| Formula | Space group | Method | Result |
|---|---|---|---|
| Sr$_{4}$AlRuO$_{8}$ | Cmmm | r2SCAN | electrons per atom (filled shells, Al 3p) 0.6; band centre from the valence band top (filled shells, Al 3p) -4.18 eV; electrons per atom (filled shells, Ru 4d) 5.6; band centre from the valence band top (filled shells, Ru 4d) -4.30 eV; electrons per atom (filled shells, O 2p) 5.2; band centre from the valence band top (filled shells, O 2p) -2.40 eV |
| Y3MgAg | Cmcm | r2SCAN | electrons per atom (filled shells, Y 4d) 2.2; band centre from the Fermi level (filled shells, Y 4d) -1.20 eV; electrons per atom (filled shells, Ag 4d) 9.7; band centre from the Fermi level (filled shells, Ag 4d) -4.90 eV |
| Y$_{2}$HfGe$_{2}$ | P4/mbm | r2SCAN | electrons per atom (filled shells, Ge 4p) 3.1; band centre from the Fermi level (filled shells, Ge 4p) -2.33 eV |
| NbMnPt$_{2}$ | P4/mmm | r2SCAN | electrons per atom (filled shells, Nb 4d) 4.2; band centre from the Fermi level (filled shells, Nb 4d) -3.32 eV; electrons per atom (filled shells, Mn 3d) 5.7; band centre from the Fermi level (filled shells, Mn 3d) -2.80 eV; electrons per atom (filled shells, Pt 5d) 8.9; band centre from the Fermi level (filled shells, Pt 5d) -4.38 eV |
| Ag$_{5}$Br$_{7}$ | P$\bar{1}$ | r2SCAN+rVV10 | electrons per atom (filled shells, Ag 4d) 9.8; band centre from the Fermi level (filled shells, Ag 4d) -2.99 eV; electrons per atom (filled shells, Br 4p) 5.5; band centre from the Fermi level (filled shells, Br 4p) -2.64 eV |
| Ag$_{2}$UO$_{2}$(PO$_{4}$)$_{2}$ | C2/m | r2SCAN | electrons per atom (filled shells, P 3p) 1.0; band centre from the valence band top (filled shells, P 3p) -5.52 eV; electrons per atom (filled shells, O 2p) 4.8; band centre from the valence band top (filled shells, O 2p) -3.30 eV |
| Pt$_{2}$RhSi | C2/m | r2SCAN | electrons per atom (filled shells, Pt 5d) 8.9; band centre from the Fermi level (filled shells, Pt 5d) -3.90 eV; electrons per atom (filled shells, Rh 4d) 8.3; band centre from the Fermi level (filled shells, Rh 4d) -2.90 eV; electrons per atom (filled shells, Si 3p) 2.6; band centre from the Fermi level (filled shells, Si 3p) -5.35 eV |
| SrAlSb | Pnma | r2SCAN+rVV10 | electrons per atom (filled shells, Al 3p) 2.2; electrons per atom (filled shells, Sb 5s) 1.6; band centre from the Fermi level (filled shells, Sb 5s) -9.66 eV; electrons per atom (filled shells, Sb 5p) 4.3; band centre from the Fermi level (filled shells, Sb 5p) -2.55 eV |